La3Cu3Al (space group Cmcm) | r²SCAN | optical reflectivity R at 450 nm 56 % | optical reflectivity R at 550 nm 65 % | optical reflectivity R at 633 nm 63 % | optical reflectivity R at 650 nm 64 %
PbTiO4 (space group I4_1md), p-type carriers | r2SCAN + spin-orbit coupling | thermopower at 600 K for a doping level of 1e+18 cm⁻³ 670 uV/K | thermopower at 600 K for a doping level of 1e+19 cm⁻³ 472 uV/K | thermopower at 600 K for a doping level of 1e+20 cm⁻³ 278 uV/K | thermopower at 600 K for a doping level of 1e+21 cm⁻³ 115 uV/K
Ga4SnSb2Se (space group I-42m), Sb_Se center, optimal growth conditions for forming the defect | r2SCAN+rVV10 with HSE06 band edges | formation energy with the Fermi level at midgap -0.09 eV
HfZr2Ag(1 1 0) (space group P4/mmm), film thickness 11.1 Å | r2SCAN+D3(BJ)-ATM (remark: doubtful) | density of states within about 0.2 eV of the Fermi energy 1.177 states/eV per atom